Simulation summary

At the r2SCAN+rVV10 level, PtBaC₂ [P4/nmm] shows an enthalpy of formation of -0.34 eV per atom. According to PET-OMAD-S (machine-learned potential), Ag₂Sc [I4/mmm] has an enthalpy of formation of -0.33 eV per atom. At the r²SCAN level, wurtzite ZnS [P63mc] shows an enthalpy of formation of -0.98 eV per atom. Experimentally, ZnS (phase not stated) has a formation enthalpy of -205.98 kJ/mol, or -1.0674 eV/atom (298.15 K). At the r2SCAN+rVV10 level, MgLuLiSe₃ [R3m] shows an enthalpy of formation of -1.71 eV per atom. According to r²SCAN, SnIr₂Li₅ [Pn-3m] has an enthalpy of formation of -0.22 eV per atom. According to r²SCAN, WYSr₂O₆ [P2₁/c] has an enthalpy of formation of -3.10 eV per atom. According to r²SCAN, Cr₂PdLi₂O₈ [P-1] has an enthalpy of formation of -1.76 eV per atom. At the GGA-PBEsol level, half-Heusler PdTiGe shows an enthalpy of formation of -0.67 eV per atom.